Computed values

Calculations on GaYbCsS3 in Cmcm, orthorhombic with r2SCAN+rVV10 yield an energy above the hull (EAH) of 72 meV/atom, an energy of cohesion of 4.17 eV per atom, a DOS at EF of 0.55 per eV per atom, a bare electronic specific heat coefficient γ of 7.68 mJ/(mol K²), a theoretical density of 4.79 g/cm^3 and a formation energy with SOC of -1.617 eV per atom.
With r2SCAN+rVV10, we obtain for NaB3H8 in Pmn21 a CV at 50 K of 24 J/(mol K), a CV at 100 K of 53 J/(mol K), a CV at 200 K of 86 J/(mol K), a CV at 298 K of 115 J/(mol K), a CV at 600 K of 186 J/(mol K) and a CV at 1000 K of 235 J/(mol K).
Calculations on Rh5MnHf6 in Immm, orthorhombic with r2SCAN yield an energy above the hull (EAH) of 58 meV/atom, an energy of cohesion of 6.47 eV per atom, a DOS at EF of 0.80 per eV per atom, a bare electronic specific heat coefficient γ of 22.8 mJ/(mol K²), a theoretical density of 13.39 g/cm^3 and a formation energy with SOC of -0.764 eV per atom.
Calculations on Pt2PdCa3 in Cmmm, orthorhombic with r2SCAN yield an energy above the hull (EAH) of 34 meV/atom, an energy of cohesion of 4.47 eV per atom, a DOS at EF of 0.26 per eV per atom, a bare electronic specific heat coefficient γ of 3.66 mJ/(mol K²), a theoretical density of 8.12 g/cm^3 and a formation energy with SOC of -0.801 eV per atom.
Calculations on Fe6NbTi5 in Immm, orthorhombic with r2SCAN yield an energy above the hull (EAH) of 39 meV/atom, an energy of cohesion of 4.99 eV per atom, a DOS at EF of 0.57 per eV per atom, a bare electronic specific heat coefficient γ of 16.1 mJ/(mol K²) and a theoretical density of 6.73 g/cm^3.
Calculations on Pd4YLa in Cmcm, orthorhombic with r2SCAN, harmonic, at constant volume yield a harmonic heat capacity CV at 298 K (r2SCAN) of 145.2 J/(mol K).
Calculations on GaAu2Pd6 in P42/mnm, tetragonal with r2SCAN yield an energy above the hull (EAH) of 36 meV/atom, an energy of cohesion of 4.05 eV per atom, a DOS at EF of 0.42 per eV per atom, a bare electronic specific heat coefficient γ of 8.82 mJ/(mol K²), a theoretical density of 13.17 g/cm^3 and a formation energy with SOC of -0.249 eV per atom.
Calculations on InIr4La8 in C2/m, monoclinic with r2SCAN yield an energy above the hull (EAH) of 41 meV/atom, an energy of cohesion of 5.47 eV per atom, a DOS at EF of 0.80 per eV per atom, a bare electronic specific heat coefficient γ of 24.7 mJ/(mol K²), a theoretical density of 8.22 g/cm^3 and a formation energy with SOC of -0.650 eV per atom.